Computed values

crystal  space group  theory  remark  result
La$_{2}$TiMnO$_{6}$  P4/mmm, #123  PBE  another spin order may be lower  total spin moment 2.91 μB per formula unit
Th2Si  I4/mcm  r2SCAN  -  M$_{tot}$ per f.u. 0.00 μB
MgCo$_{6}$As$_{3}$P  P$\bar{6}$m2, #187  r2SCAN  -  magnetic moment per formula unit 0.00 μB
Ba$_{2}$CoGaF$_{9}$  P2$_{1}$, #4  r2SCAN  another spin order may be lower  magnetic moment per formula unit 3.00 μB
LaAgSb2O5  Pca21  r2SCAN+rVV10  -  magnetic moment 0.00 μB per formula unit
KMo$_{3}$Te$_{3}$  P6$_{3}$/m, #176  r2SCAN+rVV10  -  total spin moment 0.00 μB/formula unit
CoAl4  Cmmm  r2SCAN  -  net moment 0.00 μB/formula unit
InAl2N3  Cmc21  r2SCAN  -  magnetic moment 0.00 μB per formula unit
Cs$_{3}$PaO$_{4}$  I$\bar{4}$m2, #119  r2SCAN  -  total magnetic moment per formula unit 0.00 μB
Pb$_{2}$SiO$_{4}$  P2$_{1}$, #4  PBE  -  magnetic moment per formula unit 0.00 μB
NiTiO$_{2}$Br$_{2}$  Pmm2, #25  rev-vdW-DF2  another spin order may be lower  total moment μ$_{tot}$ 2.00 μB per formula unit
Tc$_{5}$Co  Cmmm, #65  r2SCAN  -  net moment per formula unit 0.00 μB
MnIrPd  P4/nmm, #129  r2SCAN  -  total magnetic moment 0.00 μB/formula unit
Mg$_{2}$NiIrO$_{6}$  P2$_{1}$/c, #14  r2SCAN+U  -  total magnetic moment 0.99 μB per formula unit
InGeBO$_{5}$  C2/c, #15  r2SCAN  -  magnetic moment 0.00 μB per formula unit
CeMnSi$_{2}$  Cmcm, #63  r2SCAN  -  net magnetic moment 0.00 μB/formula unit
TbPd2PtB  P4mm  r2SCAN  4f moments left out  total spin moment 0.00 μB/formula unit
Pb$_{2}$AsS  R$\bar{3}$m, #166  r2SCAN+rVV10  -  total spin moment 0.00 μB/formula unit
Li$_{5}$Sc$_{2}$Ti$_{6}$C$_{3}$  R$\bar{3}$m, #166  PBEsol  -  total magnetic moment 0.00 μB/formula unit
Heusler Co$_{2}$FeIn  -  v2-sregTM  -  net moment 5.12 μB/formula unit
Mg$_{2}$B  R$\bar{3}$m, #166  r2SCAN  -  magnetic moment per formula unit 0.00 μB
L10 NiPt  P4/mmm, #123  r2SCAN  -  net magnetic moment 1.23 μB/formula unit
Ca2CrO4  I4/mmm  r2SCAN+SOC  another spin order may be lower  magnetic moment 2.00 μB/formula unit
CoPt  Pm$\bar{3}$m, #221  PBE  another spin order may be lower  total moment μ$_{tot}$ 2.35 μB per formula unit